formula; space group; case; method; result
Zn₂InGaO₅; P6₃/mmc; at 300 K; DFT-r2SCAN; "median free path (heat carriers) 120 nm; median speed (heat carriers) 2.8 km/s; median lifetime (heat carriers) 39 ps"
Sr2CoN2; I4/mmm; at 300 K; DFT-r2SCAN; "median free path (heat carriers) 23 nm; median speed (heat carriers) 2.5 km/s; median lifetime (heat carriers) 9.5 ps"
Y₄O₄S₃; Amm2; at 600 K; DFT-r2SCAN; "median free path (heat carriers) 9.0 nm; median speed (heat carriers) 3.1 km/s; median lifetime (heat carriers) 3.0 ps"
SrNi₂F₈; C2; at 300 K; r2SCAN+U; "median free path (heat carriers) 9.9 nm; median speed (heat carriers) 2.4 km/s; median lifetime (heat carriers) 3.6 ps"
WO₃; P2₁/c; at 600 K; DFT-r2SCAN; "median free path (heat carriers) 7.1 nm; median speed (heat carriers) 2.8 km/s; median lifetime (heat carriers) 2.0 ps"
AcOBr; P4/nmm; at 600 K; DFT-r2SCAN; "median free path (heat carriers) 8.2 nm; median speed (heat carriers) 2.0 km/s; median lifetime (heat carriers) 5.0 ps"
CsCr(CO3)2; R-3; at 600 K; r2SCAN+U; "median free path (heat carriers) 5.3 nm; median speed (heat carriers) 2.8 km/s; median lifetime (heat carriers) 2.4 ps"
SrLaCrO₄; I4mm; at 600 K; r2SCAN+U; "median free path (heat carriers) 13 nm; median speed (heat carriers) 3.5 km/s; median lifetime (heat carriers) 3.3 ps"
MgCdSe₂; Pc; at 300 K; r2SCAN+rVV10; "median free path (heat carriers) 41 nm; median speed (heat carriers) 1.7 km/s; median lifetime (heat carriers) 25 ps"
PrNbO₄; C2/c; at 300 K; DFT-r2SCAN; "median free path (heat carriers) 11 nm; median speed (heat carriers) 2.9 km/s; median lifetime (heat carriers) 3.5 ps"
ZnGeAsP; Cc; at 300 K; DFT-r2SCAN; "median free path (heat carriers) 250 nm; median speed (heat carriers) 2.8 km/s; median lifetime (heat carriers) 81 ps"
MgCr2SnSe6; R3; at 300 K; DFT-r2SCAN; "median free path (heat carriers) 69 nm; median speed (heat carriers) 2.4 km/s; median lifetime (heat carriers) 24 ps"
MgMnMo₂N₄; P2/c; at 600 K; DFT-r2SCAN; "median free path (heat carriers) 12 nm; median speed (heat carriers) 3.9 km/s; median lifetime (heat carriers) 3.0 ps"
PbFCl-type SmOCl; -; at 600 K; DFT-r2SCAN; "median free path (heat carriers) 4.3 nm; median speed (heat carriers) 2.6 km/s; median lifetime (heat carriers) 2.0 ps"
SrMg(CO₃)₂; R3̄; at 300 K; DFT-r2SCAN; "median free path (heat carriers) 4.9 nm; median speed (heat carriers) 3.0 km/s"
Hg₂Mo₂O₇; P1̄; at 600 K; DFT-r2SCAN; "median free path (heat carriers) 3.5 nm; median speed (heat carriers) 2.1 km/s; median lifetime (heat carriers) 2.5 ps"